Computed values

Sc2CuLiTe4 (space group I-42m, No. 121) was studied in PBEsol, where its conventional cell volume (Z = 2) equals 495.7 Å³.

PbGe (space group F-43m, No. 216) was studied in rev-vdW-DF2, where its conventional cell volume equals 270.9 Å³, its number of formula units Z equals 4 and its volume per atom equals 33.86 Å³.

Within MACE-MPA-0 (machine-learned potential), Ta5Sn (space group Cmmm) is found to have a conventional cell volume of 224.9 Å³ and a number of formula units Z of 2.

Pt3ZrSSe7 (space group Cm, No. 8) was studied in r2SCAN+rVV10, where its conventional cell volume equals 538.4 Å³, its number of atoms in the cell equals 24 and its volume per atom equals 22.43 Å³.

Within PBEsol, PtIr2Fe (space group I-4m2, No. 119) is found to have a conventional cell volume (8 atoms) of 109.6 Å³.

Within SevenNet-0 (machine-learned potential), MnS (space group Cmc21) (remark: doubtful) is found to have a conventional cell volume of 180.6 Å³ and a number of atoms in the cell of 8.

PdPt (space group I4_1/amd, No. 141) was studied in LAK, where its conventional cell volume equals 128.9 Å³, its number of atoms in the cell equals 8 and its volume per atom equals 16.11 Å³.

Within PBE+D3(BJ), Ca6Bi3Br2Cl (space group P31m) is found to have a conventional cell volume of 425.9 Å³ and a number of atoms in the cell of 12.

Within r²SCAN, SbP2O7 (space group Pna2_1, No. 33) is found to have a conventional cell volume of 1052 Å³ and a number of formula units Z of 8.

W2TiTa3C3 (space group P3m1, No. 156) was studied in PBEsol, where its conventional cell volume (Z = 1) equals 116.7 Å³ and its volume per atom equals 12.97 Å³.

Within r2SCAN+rVV10, Mn2WReTa4 (space group Pmm2, No. 25) is found to have a conventional cell volume (8 atoms) of 122.2 Å³.

SnZn2SiAs4 (space group I-42m, No. 121) was studied in r²SCAN, where its conventional cell volume (16 atoms) equals 371.7 Å³.